Simulation summary

* Br6CsPu (R-3m, no. 166): r2SCAN+rVV10 m$_n$* parallel to the (001) plane 6.8 m_0, effective mass of electrons along the crystallographic c axis 11 m_0
* Be$_2$(BO$_3$)(OH)·H$_2$O (P1): r2SCAN+rVV10 m$_e$* at 3° from the ab-plane normal 0.50 m_0, effective mass of electrons (18° from the normal to the a–c plane) 0.56 m_0, electron effective mass at 18° from the a axis 0.58 m_0
* Li4HgSb2 (R-3m): r2SCAN+rVV10 m$_n$* parallel to the (001) plane 0.55 m_0, effective mass of electrons along the crystallographic c axis 0.28 m_0
* Sr$_2$MgN$_2$ (Ibam): r²SCAN effective mass of electrons along the crystallographic c axis 0.37 m_0, electron effective mass m$_e$* along the b direction 0.44 m_0, electron effective mass along a 0.71 m_0
* RbHg(OCN)$_3$ (Pnma): r²SCAN electron effective mass m$_e$* along the b direction 2.5 m_0, effective mass of electrons along the crystallographic c axis 3.9 m_0, electron effective mass along a 7.6 m_0
* CoMoO6Sr2 (P-1, no. 2): r2SCAN+U electron effective mass at 12° from the a axis 1.9 m_0, m$_e$* at 20° from the ab-plane normal 3.4 m_0, electron effective mass at 18° from the b axis 5.3 m_0
* BiRuSbO$_6$ (P$\bar{3}$1c): r²SCAN m$_n$* parallel to the (001) plane 5.5 m_0, effective mass of electrons along the crystallographic c axis 43 m_0
* cadmium hypophosphite (C2/c): r2SCAN+rVV10 electron effective mass at 24° from the c axis 1.1 m_0, electron effective mass at 12° from [101] 2.5 m_0, electron effective mass m$_e$* along the b direction 5.8 m_0